Computed values

When silicon-I is calculated with Tersoff (force field), the unit cell volume (8 atoms) is 160.0 Å³.